At the PET-OMAD-S (machine-learned potential) level, tetragonal TaNbSe8 in P422, #89 shows a unit-cell volume of 219.6 Å³ and a number of formula units Z of 1.
At the PBE level, rutile PdF2 in P42/mnm, #136 shows a unit cell volume of 87.06 Å³ and a number of atoms in the cell of 6.
According to r²SCAN, orthorhombic Hf3AlN2 in Immm, #71 has a unit-cell volume of 177.9 Å³ and a number of formula units Z of 2.
At the PBEsol level, M-YTaO4 in C2/c, #15 shows a volume of the conventional unit cell of 289.8 Å³ and a number of formula units Z of 4.
At the PET-OMAD-S (machine-learned potential) level, monoclinic Na2LaSbTeS3 in Pm, #6 shows a unit cell volume (8 atoms) of 205.5 Å³.
At the HSE12s level, hexagonal Hf6NiAl2 in P-62m, #189 shows a cell volume V of 177.4 Å³ and a number of atoms in the cell of 9.
At the r²SCAN level, rhombohedral BaMgPdCd in R3m, #160 shows a unit-cell volume (hexagonal axes, Z = 3) of 341.9 Å³ and a volume per atom of 28.49 Å³.
At the r²SCAN level, cubic MgPtTe in F-43m, #216 shows a unit-cell volume (12 atoms) of 256.6 Å³.
According to r²SCAN, orthorhombic CuPSe in C2221, #20 has a unit cell volume (24 atoms) of 462.0 Å³.
According to r²SCAN, tetragonal BaAl4 in I4/mmm, #139 has a unit cell volume of 236.0 Å³ and a number of atoms in the cell of 10.
At the HISS level, tetragonal AgCuAl4 in P4/mmm, #123 shows a unit cell volume (Z = 1) of 102.9 Å³ and a volume per atom of 17.16 Å³.
At the rev-vdW-DF2 level, InTeI in Cmc21 shows a unit-cell volume of 458.2 Å³ and a number of formula units Z of 4.
According to PET-OMAD-S (machine-learned potential), trigonal RbCdBiCl6 in P312, #149 has a volume of the conventional unit cell (9 atoms) of 296.5 Å³.
According to r²SCAN, Na6CoBr8 in Fm-3m has a volume of the unit cell (Z = 4) of 1634 Å³.
At the r²SCAN level, monoclinic Be2SiO2NF in P21/m, #11 shows a cell volume (14 atoms) of 126.1 Å³ and a volume per atom of 9.010 Å³.
According to MS-PBEl, tetragonal ScZrP in P4/nmm, #129 has a volume of the conventional unit cell (Z = 2) of 115.3 Å³ and a volume per atom of 19.22 Å³.
At the PBE level, orthorhombic Cs2Te3 in Cmc21, #36 shows a conventional cell volume of 948.0 Å³, a number of formula units Z of 4 and a volume per atom of 47.40 Å³.
At the EAM (force field) level, Cu7Ag in Fm-3m shows a unit-cell volume (Z = 4) of 405.3 Å³.
According to revPBE+D3, 8H hexagonal perovskite LiBa4Ta3O12 has a cell volume V (40 atoms) of 558.4 Å³.
At the r²SCAN level, rhombohedral Ca3La2Ag5 in R-3m, #166 shows a conventional cell volume (hexagonal axes, Z = 3) of 783.6 Å³ and a volume per atom of 26.12 Å³.
At the WC level, tetragonal BaCuPF in P4/nmm, #129 shows a cell volume V (Z = 2) of 151.0 Å³.
At the PBE+D3(BJ) level, β-LiAl shows a unit cell volume of 243.7 Å³ and a number of formula units Z of 8.
At the PBE level, monoclinic GeSi3O8 in C2, #5 shows a volume of the unit cell of 368.8 Å³, a number of atoms in the cell of 24 and a volume per atom of 15.37 Å³.
According to N12, elpasolite Cs2NaLuBr6 has a conventional cell volume of 1432 Å³, a number of atoms in the cell of 40 and a volume per atom of 35.81 Å³.
According to PET-OMAD-S (machine-learned potential), hcp Hf in P63/mmc has a unit-cell volume of 43.43 Å³ and a number of atoms in the cell of 2.
According to r²SCAN, monoclinic Na3Rh2VSe6 in C2/m, #12 has a unit cell volume of 494.2 Å³ and a number of atoms in the cell of 24.
At the r²SCAN level, trigonal WTaC2 in P3m1, #156 shows a cell volume (Z = 1) of 53.32 Å³ and a volume per atom of 13.33 Å³.
At the PBEsol level, monoclinic Mg6Ga3Si2Ge in C2, #5 shows a cell volume (24 atoms) of 461.6 Å³ and a volume per atom of 19.23 Å³.
At the SevenNet-0 (machine-learned potential) level, tetragonal K3O4F in I4/mmm, #139 shows a unit cell volume (16 atoms) of 300.5 Å³.
At the r²SCAN level, orthorhombic Y2ZnB2 in Cmmm, #65 shows a volume of the conventional unit cell (10 atoms) of 165.9 Å³.
At the PBEsol level, trigonal Ru3Rh2Ag in P3m1, #156 shows a unit cell volume (6 atoms) of 83.41 Å³.
According to MACE-MPA-0 (machine-learned potential), K2TaSbO6 in Fm-3m has a volume of the unit cell of 521.6 Å³, a number of formula units Z of 4 and a volume per atom of 13.04 Å³.